DFT results

monoclinic HfNiSi₂Zr (space group C2/m, #12) by DFT (r2SCAN) => real part of the dielectric function at 633 nm 5.9, imaginary part of the relative permittivity at 633 nm 21
orthorhombic AuCa₄InN₂ (space group Amm2, #38) by DFT (r2SCAN) => real part of the dielectric function at 633 nm 3.3, imaginary part of the relative permittivity at 633 nm 8.9
orthorhombic NiSbY₂ (space group Amm2, #38) by DFT (r2SCAN) => real part of the dielectric function at 633 nm 3.8, imaginary part of the relative permittivity at 633 nm 17
tetragonal Al₂PdPt₂ (space group P4/mbm, #127) by DFT (r2SCAN) => real part of the dielectric function at 633 nm -2.3, imaginary part of the relative permittivity at 633 nm 17
rhombohedral Cu₃Si₂ (space group R3̄m, #166) by DFT (r2SCAN) => real part of the dielectric function at 633 nm -13, imaginary part of the relative permittivity at 633 nm 23
rhombohedral La₂PSe (space group R3̄m, #166) by r2SCAN+rVV10 => real part of the dielectric function at 633 nm 4.6, imaginary part of the relative permittivity at 633 nm 0.92
orthorhombic NbNiSi (space group Pnma, #62) by DFT (r2SCAN) => real part of the dielectric function at 633 nm 6.8, imaginary part of the relative permittivity at 633 nm 22
Sc3Rh2Sn (space group P4/mmm) by DFT (r2SCAN) => real part of the dielectric function at 633 nm -0.42, imaginary part of the relative permittivity at 633 nm 18